Calculated properties

crystal  symmetry  functional  remark  result
CoAu₃Ni₃  Imm2  HISS  another spin order may be lower  total magnetization 5.12 μB per formula unit
YbNiAl₂  Cmcm  r2SCAN meta-GGA  -  net moment 0.00 μB/formula unit
CoIr3  Pm-3m  r2SCAN meta-GGA  -  magnetic moment per formula unit 0.00 μB
Mg₇Mn  P6̄m2  r2SCAN meta-GGA  -  total magnetic moment 4.05 μB per formula unit